DFT results

ZnBaAsI (R-3m) / HSE06+D3 / calculated band gap: 1.0 eV
CuAu-I ordered InGaAs2 (P-4m2), Sn on In's site next to a vacancy of As, an ordered alloy / HSE06 hybrid DFT (remark: shallow levels aren't counted) / highest stable charge: 2 e / lowest stable charge: 0 e